DFT results

Q: What does DFT-r2SCAN give for Tb2PtAl6Si4 (space group R-3m)?
A: The dimensionless electron–phonon coupling (EPC) strength λ is 0.23, the percentage of the electron-phonon coupling constant λ from the three lowest branches is 11 %, the superconducting Tc without 4f moments is 0.00 K, the anisotropic superconducting Tc neglecting 4f magnetic moments is 0.00 K, the γ (with electron-phonon mass enhancement) is 8.1 mJ/(K² mol of formula units) and the N(EF) for both spins is 0.21 per eV per atom.

Q: What does DFT-r2SCAN give for CaBe2Ge2-type LaNi₂As₂?
A: The dimensionless electron–phonon coupling (EPC) strength λ is 1.05, the percentage of the electron-phonon coupling constant λ from the three lowest branches is 79 %, the superconducting Tc is 4.1 K, the Tc (anisotropic) is 6.0 K, the Tc^McMillan is 4.4 K and the Allen–Dynes Tc is 4.7 K.

Task: estimate the PBEsol + spin-orbit coupling result for Mg₂Rh₄GaSn (space group P4/mmm).
Answer: dimensionless electron–phonon coupling (EPC) strength λ 0.06, percentage of the electron-phonon coupling constant λ from the three lowest branches 23 %, superconducting Tc 0.00 K, Tc (anisotropic) 0.00 K, γ (with electron-phonon mass enhancement) 4.3 mJ/(K² mol of formula units) and N(EF) for both spins 0.21 per eV per atom